Calculated properties

We ran r2SCAN on orthorhombic calcium iron nitride Ca₃FeN₃ (space group Cmcm) and found that its energy above hull is 0.0 meV/atom, its cohesive energy is 4.54 eV/atom and its density is 3.40 g/cm³.

We ran r2SCAN on hexagonal Zn₄OF₆ (space group P6₃mc) and found that its energy above hull is 94 meV/atom, its cohesive energy is 3.60 eV/atom and its density is 5.72 g/cm³.

When cubic NaRa₄B₃N₆ (space group Im3̄m) is calculated with r2SCAN, the energy above hull is 0.0 meV/atom, the cohesive energy is 4.93 eV/atom, the density is 6.49 g/cm³ and the formation energy with spin-orbit coupling is -1.060 eV/atom.

When rhombohedral SrCaAsCl (space group R3m) is calculated with r2SCAN+rVV10, the energy above hull is 35 meV/atom, the cohesive energy is 4.10 eV/atom and the density is 3.48 g/cm³.

We ran r2SCAN on FrPdIO6 (space group P312) and found that its energy above hull is 0.0 meV/atom, its density is 5.65 g/cm³ and its formation energy with spin-orbit coupling is -0.698 eV/atom.

When trigonal cesium sodium technetium fluoride CsNaTcF₆ (space group P3̄1c) is calculated with r2SCAN, the energy above hull is 27 meV/atom, the cohesive energy is 4.29 eV/atom and the density is 3.36 g/cm³.

We ran r2SCAN on trigonal rubidium plutonium molybdenum oxide RbPuMo₂O₈ (space group P3̄m1) and found that its energy above hull is 31 meV/atom, its cohesive energy is 5.68 eV/atom, its density is 4.41 g/cm³ and its formation energy with spin-orbit coupling is -2.499 eV/atom.

When FeTe6O13 (space group P-1) is calculated with r2SCAN+U, the energy above hull is 2 meV/atom, the density is 5.88 g/cm³ and the formation energy with spin-orbit coupling is -1.191 eV/atom.

We ran r2SCAN on monoclinic barium arsenide Ba₅As (space group C2/m) and found that its energy above hull is 84 meV/atom, its cohesive energy is 2.66 eV/atom and its density is 3.82 g/cm³.

When monoclinic sodium protactinium sulfide Na₅PaS₅ (space group C2/m) is calculated with r2SCAN, the energy above hull is 11 meV/atom, the cohesive energy is 3.98 eV/atom, the density is 3.10 g/cm³ and the formation energy with spin-orbit coupling is -1.578 eV/atom.

We ran r2SCAN on orthorhombic RbMoO₂F₃ (space group Imma) and found that its energy above hull is 0.0 meV/atom, its cohesive energy is 4.79 eV/atom and its density is 3.81 g/cm³.

We ran r2SCAN+U on monoclinic calcium cobalt fluoride CaCoF₅ (space group C2/m) and found that its energy above hull is 23 meV/atom and its density is 3.17 g/cm³.

When orthorhombic MnO(SO₄) (space group Pnma) is calculated with r2SCAN+U, the energy above hull is 118 meV/atom and the density is 3.65 g/cm³.

When rhombohedral lithium mercury antimonide Li₄HgSb₂ (space group R3̄m) is calculated with r2SCAN+rVV10, the energy above hull is 68 meV/atom, the cohesive energy is 2.33 eV/atom, the density is 4.38 g/cm³ and the formation energy with spin-orbit coupling is -0.501 eV/atom.

When tetragonal sodium magnesium hydride Na₂MgH₄ (space group I4₁/acd) is calculated with r2SCAN, the energy above hull is 9 meV/atom, the cohesive energy is 2.17 eV/atom and the density is 1.45 g/cm³.

When orthorhombic CsH₂PO₂ (space group Pnma) is calculated with r2SCAN, the energy above hull is 41 meV/atom, the cohesive energy is 3.85 eV/atom and the density is 2.96 g/cm³.

We ran r2SCAN on monoclinic strontium silver tungsten oxide Sr₂AgWO₆ (space group C2/m) and found that its energy above hull is 74 meV/atom, its cohesive energy is 5.50 eV/atom, its density is 6.78 g/cm³ and its formation energy with spin-orbit coupling is -2.344 eV/atom.

When C6H8N4O2 (space group P21/c) is calculated with r2SCAN+rVV10, the energy above hull is 161 meV/atom, the cohesive energy is 4.79 eV/atom and the density is 1.81 g/cm³.

When orthorhombic MnSbO₂(PO₄) (space group Pbcn) is calculated with r2SCAN+U, the energy above hull is 49 meV/atom, the density is 5.22 g/cm³ and the formation energy with spin-orbit coupling is -2.075 eV/atom.

We ran r2SCAN+rVV10 on triclinic C₁₈H₁₄CuN₈ (space group P1̄) and found that its energy above hull is 297 meV/atom, its cohesive energy is 5.10 eV/atom and its density is 1.55 g/cm³.

We ran r2SCAN+rVV10 on TiS2 (space group R-3m) and found that its energy above hull is 10 meV/atom, its cohesive energy is 5.19 eV/atom and its density is 3.11 g/cm³. In the lab, TiS2 (CdI2 type, P-3m1) shows a cohesive energy of 326.2 kcal/mol. In the lab, TiS2 (P-3m1) shows a density of 3.22 g/cm³ (approximate).

We ran r2SCAN on Na2LiGaP2 (space group Ibam) and found that its energy above hull is 22 meV/atom, its cohesive energy is 2.88 eV/atom and its density is 2.67 g/cm³.

We ran r2SCAN on AgCd2(PO4)2 (space group P-1) and found that its energy above hull is 3 meV/atom, its cohesive energy is 4.49 eV/atom and its density is 5.00 g/cm³.

When triclinic potassium lead oxide KPbO₂ (space group P1̄) is calculated with r2SCAN, the energy above hull is 0.0 meV/atom, the cohesive energy is 3.71 eV/atom, the density is 6.51 g/cm³ and the formation energy with spin-orbit coupling is -1.313 eV/atom.